Computed values

We ran r2SCAN on ZnK2P4O12 (Cc, no. 9) (remark: signs depend on the cell's orientation) and found that its frequency-doubling coefficient d13 is 0.14 pm/V, its frequency-doubling coefficient d12 is -0.11 pm/V, its frequency-doubling coefficient d31 is -0.09 pm/V, its frequency-doubling coefficient d11 is 0.09 pm/V, its frequency-doubling coefficient d33 is 0.05 pm/V and its frequency-doubling coefficient d32 is -0.04 pm/V.
We ran r2SCAN on Co2YSiC (Cmcm, no. 63) and found that its elastic modulus c44 is 70.6 GPa, its elastic modulus c55 is 131 GPa and its elastic modulus c66 is 94.5 GPa.
We ran r²SCAN+D3(BJ)-ATM on InLuSb2O8 (Cm, no. 8) and found that its calculated minimum direct band gap is 2.541 eV.
When K2BaSiTe4 (I-42m) is calculated with r²SCAN+SOC, the r²SCAN bandgap including SOC is 1.36 eV.
We ran r2SCAN on Sn6CuTi10 (P-31m, no. 162) and found that its magnetization M is 0.00 μ_B/atom.
When InSe2 (C2/m, no. 12) is calculated with r²SCAN+SOC (remark: The undoped crystal's own electrons and holes change the coefficient by 10 μV/K or more up to 10¹⁸ per cm³ at 600 K and up to 10¹⁹ at 900 K, and the second set's often at heavier doping and lower temperature too. Those values, of which some even have their sign reversed, hang on the gap, and on giving electrons and holes the same relaxation time. r2SCAN usually makes a gap too narrow. HSE06 gives these bands a gap of 0.87 eV), the S (undoped, 300 K) is -384 μV/K, the S (undoped, 600 K) is -181 μV/K and the S (undoped, 900 K) is -106 μV/K.
When a neutral Ir-on-Ge antisite (IrGe) in IrCuGeS4 (Imma, no. 74) (28-atom cell, from the pure elements) is calculated with HSE06 (remark: doubtful: it includes the strain energy of another functional's geometry), the energy of formation is 0.23 eV.
We ran r²SCAN+rVV10 on LuKGeS3 (P2_1/m, no. 11) and found that its VB1–VB2 splitting is 0.78 eV.
When Pd2LiSb (Fm-3m, no. 225) is calculated with r²SCAN+rVV10, the calculated energy band gap is 0.00 eV.
When TiHf2S2Se4 (P3m1, no. 156) (-1.5% biaxial strain in the (0001) plane) is calculated with r²SCAN+D3(BJ), the lowest optical phonon frequency at Γ (imaginary shown as negative) is 19.60 cm-1.
We ran r²SCAN+rVV10 on Bi2Ba (C2/m, no. 12) and found that its resistivity × MFP, worst axis is 99.8 ×10⁻¹⁶ Ω m².
When Co3Ir (Pmm2) is calculated with r2SCAN, the g(E_F) is 0.87 per eV per atom.
We ran r²SCAN+D3(BJ)-ATM on a Pt dopant on a Rh site (PtRh) (next to 11 Nb and 3 Rh) in Rh3Nb13 (Amm2, no. 38) (1 in 6) and found that its near-Fermi-level density of states (DOS, window half-width ≈ 0.4 eV) is 0.795 states/eV per atom.
We ran r2SCAN on ordered Sr1.5Ca0.5Ga (P4/mmm, no. 123) and found that its mean atomic volume is 35.5 Å³ per atom.
When Al4NiCoY2 (Amm2, no. 38) is calculated with r2SCAN, the spectral reflectance R(λ) at 450 nm is 53 %, the spectral reflectance R(λ) at 550 nm is 52 %, the spectral reflectance R(λ) at 633 nm is 53 % and the spectral reflectance R(λ) at 650 nm is 53 %.
We ran r²SCAN+SOC on hole carriers in black elemental phosphorus (remark: The undoped crystal's own electrons and holes change the coefficient by 10 μV/K or more up to 10¹⁹ per cm³ at 300 K, up to 10¹⁹ at 600 K and up to 10²⁰ at 900 K, and the second set's often at heavier doping and lower temperature too. Those values, of which some even have their sign reversed, hang on the gap, and on giving electrons and holes the same relaxation time. r2SCAN can close a real gap. HSE06 gives these bands a gap of 0.41 eV) and found that its thermopower S with 1e+18 carriers/cm³ at 600 K is -9 μV/K, its thermopower S with 1e+19 carriers/cm³ at 600 K is 62 μV/K and its thermopower S with 1e+20 carriers/cm³ at 600 K is 80 μV/K.
When a S-on-Se antisite (SSe) in ZnCu2GeSe2S2 (Pmn2_1, no. 31) (in the growth that favours it most) is calculated with r²SCAN with HSE06 band edges, the E_f(q = 0, E_F = E_VBM) is 0.01 eV.
We ran PBEsol on Al8Mn4Ca (I4/mmm, no. 139) (remark: not the ground state; doubtful) and found that its near-Fermi-level density of states (DOS, window half-width ≈ 0.4 eV) is 0.747 states/eV per atom.
When a W dopant on an Al site (WAl) in wurtzite aluminium nitride is calculated with HSE06 (remark: further charges may be stable), the trap level E_t − E_v (-/0) is 4.63 eV, the trap depth E_c − E_t (-/0) is 0.97 eV, the trap level E_t − E_v (3-/-) is 5.53 eV and the trap depth E_c − E_t (3-/-) is 0.07 eV.
When Ca2VMoN4 (P63/mmc) is calculated with r2SCAN (remark: the magnetic order is undecided), the max. atomic moment is 0.88 Bohr magnetons, the μ_0M is 0.14 T, the absolute DOS spin polarization at E_F is 49 % and the E(lowest non-FM order) − E(FM) is 0.0 meV per magnetic atom.
When Y5TiAs6 (C2/m) is calculated with r2SCAN, the arsenic 4p band centre (filled states only, Fermi level at zero) is -2.85 eV.
When Y3MnIn3Ge2 (P-62m) is calculated with r2SCAN, the average volume of yttrium atoms by Bader partitioning is 17.0 Å^3, the average volume of manganese atoms by Bader partitioning is 17.9 Å^3, the average volume of indium atoms by Bader partitioning is 25.1 Å^3 and the average volume of germanium atoms by Bader partitioning is 28.5 Å^3.
We ran r2SCAN on ordered Ba1.5Ca0.5Zn (P4mm, no. 99) and found that its number of electrons in occupied 5p states per Ba atom is 6.0, its barium 5p band centre (filled states only, Fermi level at zero) is -14.36 eV, its number of electrons in occupied 3d states per Zn atom is 10 and its zinc 3d band centre (filled states only, Fermi level at zero) is -7.13 eV.
When Ba2Sc2Sb2S (I4/mmm) is calculated with r²SCAN+rVV10, the g(E_F) is 0.94 per eV per atom.